DFT results

At the DFT (r2SCAN) level, yttrium aluminum garnet (Y3Al5O12) shows an EFG tensor eigenvalue V_zz for Y of -7.36 ×10²¹ V/m², a η_Q(Y) of 0.46, an EFG tensor eigenvalue V_zz for O of 2.62 ×10²¹ V/m², a η_Q(O) of 0.88, a size of the O NMR quadrupolar coupling C_Q of 1.62 MHz and a highest-frequency O NQR line of 0.437 MHz.
According to r²SCAN+rVV10, CrV2S6 (space group P2/c) has a mean net atomic charge of Cr from Bader analysis of 1.36 e, a mean net atomic charge of V from Bader analysis of 1.60 e and a mean net atomic charge of S from Bader analysis of -0.76 e.
At the PBEsol+U level, MgZnPbMnO6 (space group R3) (remark: doubtful) shows a hole conductivity effective mass (directional harmonic mean) of 2.476 m₀.
According to DFT (r2SCAN), La3Ni4P4 (space group Immm) has a ρλ along the worst axis of 92.8 ×10⁻¹⁶ Ω m².
According to r²SCAN+rVV10, Zr2NbSe6 (space group C2/m) has a calculated band gap of the monolayer of 0.00 eV.
At the DFT (r2SCAN) level, Y5ScAg6 (space group Cmmm) shows an EFG tensor eigenvalue V_zz for Sc of -0.33 ×10²¹ V/m², a η_Q(Sc) of 0.24, a size of the Sc NMR quadrupolar coupling C_Q of 1.76 MHz and a highest-frequency Sc NQR line of 0.375 MHz.
At the DFT (r2SCAN) level, SrLaScSiO6 (space group F-43m) shows a mass per unit volume of 5.74 g/cc, a decomposition energy (negative if stable) of 85 meV per atom and a cohesion energy of 6.64 eV atom⁻¹.
At the DFT (r2SCAN) level, La3YAl2 (space group Pmc2_1) shows a partial DOS of La 5d states at E_F per eV and La atom of 1.05, a partial DOS of La 4f states at E_F per eV and La atom of 0.12, a partial DOS of Y 4d states at E_F per eV and Y atom of 0.92 and a partial DOS of Al 3p states at E_F per eV and Al atom of 0.40.
According to DFT (LDA), C6H10BrNO2 (space group P-1) (remark: doubtful: it includes the strain energy of another functional's geometry) has a heat of formation of -0.5 eV atom⁻¹.
According to DFT (r2SCAN), U2Ni21B6 (space group Fm-3m) has an average QTAIM atomic volume of U of 17.0 Å³, an average QTAIM atomic volume of Ni of 10.2 Å³ and an average QTAIM atomic volume of B of 7.4 Å³.
At the DFT (r2SCAN) level, La2ScZrPt2 (space group Ibam) shows an ε_1 at 633 nm of -0.99 and an Im(ε) at 633 nm of 18.
At the DFT (r2SCAN) level, Sc2RhAl8 (space group P4/mmm) shows a volume-normalized absorption cross section of a small nanosphere in water (400–700 nm) of 12 μm²/μm³ and a volume-normalized absorption cross section of a small nanosphere in water (700–1350 nm) of 4.9 μm²/μm³.
According to r²SCAN+rVV10, a ferroelectric orthorhombic HfO2(110)/NiAl(110) stack (remark: this method missed its lab check) has a bulk static ε_r of the film material along the surface normal of 20.6 and an ion-clamped dielectric constant of the film's bulk crystal perpendicular to the film plane of 4.78.
At the r²SCAN+rVV10 level, C10H14ClNO3 (space group P2_1) shows a calculated band-gap energy of 3.8 eV.
According to r²SCAN+rVV10, a neutral P monovacancy (V_{P}) in Ba3In2P4 (space group C2/c) (8f site at (0.16, 0.09, 0.57), P-rich conditions) has an unrelaxed formation energy E_f of 2.48 eV and a variation of the total magnetic moment of 1 Bohr magnetons.
At the DFT (r2SCAN) level, calcium orthostannate (space group Imma) (absolute temperature 300 K) shows an a-axis phonon thermal conductivity κ_ph of 15 W/m·K, a lattice thermal conductivity κ_l in the b direction of 11 W/m·K and a κ_lat (c axis) of 12 W/m·K.